Computed values

monoclinic Co2UPa [C2]; r2SCAN meta-GGA; formation energy per atom -0.2 eV per atom
Ni2ZrAl [Fm-3m]; r2SCAN meta-GGA; r2SCAN electron-phonon resistivity at room temperature in the lowest-resistivity direction 57.94 μΩ cm; maximum-to-minimum directional resistivity ratio from the r²SCAN functional 1; phonon contribution to the resistivity at 77 K (Ziman formula, r2SCAN meta-GGA) 12.17 μΩ cm; phonon-limited (1/ρ)(dρ/dT) at room temperature from r2SCAN 0.35 % per K; Drude relaxation time at room temperature (r2SCAN) 4.1 fs; unscreened plasma frequency ωp from the r²SCAN functional 4.53 eV
triclinic Ni6Sb2O11 [P-1]; r2SCAN+U; maximum magnetic moment on an individual atom 1.66 μB; spontaneous magnetization 0.00 T; E(lowest non-FM order) − E(FM) -50 meV per magnetic atom
orthorhombic MnLiO4 [Cmcm]; r2SCAN meta-GGA; formation energy per atom -1.5 eV per atom